Calculated properties

Calculations on tetragonal intermetallic Ca4Pt (space group P4/nbm) with DFT-r2SCAN yield a net moment of 0.00 μB/formula unit.
With DFT-r2SCAN, we obtain for orthorhombic YNiSi2 (yttrium nickel silicide) (space group Cmcm) a net magnetic moment of 0.00 μB/formula unit.
With r2SCANh, we obtain for LiPrMo2O8 (space group P2/c) (remark: 4f moments left out) a total magnetic moment of 0.00 μB/formula unit.
Calculations on rhombohedral Li4Pa3NpSe8 (lithium protactinium neptunium selenide) (space group R-3m) with DFT-r2SCAN yield a net moment of 0.00 μB/formula unit.
Calculations on tetragonal Bi2OTe2 (space group P4/nmm) with HSE06+D3 yield a magnetic moment of 0.00 μB per formula unit.
With DFT-HSE06, we obtain for RaAl2O4 (space group I-4) a net magnetic moment of 0.00 μB per formula unit.
Calculations on monoclinic intermetallic Lu3NiGa10 (space group Cm) with DFT-PBE yield a magnetic moment of 0.00 μB per formula unit.
With DFT-r2SCAN, we obtain for rhombohedral Sc4ZrN4 (scandium zirconium nitride) (space group R-3m) a magnetic moment per formula unit of 0.00 μB.
With r2SCAN+rVV10, we obtain for monoclinic Ge2SiAs3 (space group C2/m) a total magnetic moment of 0.00 μB per formula unit.
Calculations on CaHfSi2O7 (space group C2) with DFT-r2SCAN yield a magnetic moment of 0.00 μB per formula unit.
With DFT-PBE, we obtain for CaTaP2 (space group P63/mmc) a total spin moment of 0.00 μB/formula unit.
With DFT-r2SCAN, we obtain for monoclinic LuHfO3F (space group P21) a total spin moment of 0.00 μB per formula unit.
With DFT-r2SCAN, we obtain for M'-LuTaO4 (space group P2/c) a magnetic moment of 0.00 μB/formula unit.
Calculations on monoclinic La2Ta2O7Cl2 (space group C2/m) with DFT-r2SCAN yield a total magnetic moment of 0.00 μB per formula unit.
Calculations on VHgBr4 (space group C2/m) with DFT (LDA) (remark: not the ground state) yield a total spin moment of 2.89 μB/formula unit.
Calculations on monoclinic intermetallic FeHg13 (space group C2/m) with DFT-PBE (remark: another spin order may be lower) yield a net moment per formula unit of 2.57 μB.
With N12, we obtain for tetragonal Cs2IrCl4Br2 (space group I4/mmm) (remark: another spin order may be lower) a total magnetic moment of 1.00 μB per formula unit.
Calculations on cubic MoAs2 (molybdenum arsenide) (space group Pa-3) with PBEsol+SOC (remark: another spin order may be lower) yield a M_tot per f.u. of 2.03 μB.
Calculations on Co2Ni13 (space group P-1) with DFT-r2SCAN yield a total magnetic moment of 13.10 μB/formula unit.
Calculations on monoclinic TlMnW2O8 (thallium manganese tungsten oxide) (space group P2/c) with PBE+U (remark: another spin order may be lower) yield a total magnetic moment of 4.55 μB per formula unit.
Calculations on orthorhombic Lu5Sc5Ir8Si20 (lutetium scandium iridium silicide) (space group Amm2) with DFT-r2SCAN yield a total magnetic moment per formula unit of 0.00 μB.
Calculations on orthorhombic ZrTaVMoS8 (space group Pmm2) with r2SCAN+D3(BJ) (remark: doubtful; another spin order may be lower) yield a magnetic moment of 1.04 μB/formula unit.
With DFT-PBEsol, we obtain for Fe4Co3Ni (space group Cmmm) (remark: another spin order may be lower) a magnetic moment per formula unit of 17.01 μB.
With DFT-r2SCAN, we obtain for monoclinic Zr2Ti2C3 (zirconium titanium carbide) (space group C2/m) a total magnetic moment of 0.00 μB/formula unit.